[MACE-MPA-0 (machine-learned potential)] AgKCsSb in P2_1/m, no. 11: Hill shear modulus = 5.90 GPa, E_VRH = 15.64 GPa, νH = 0.324, polycrystalline P-wave velocity = 2.309 km s⁻¹, polycrystalline shear wave velocity = 1.177 km s⁻¹, Debye temperature from elastic wave velocities = 115.7 K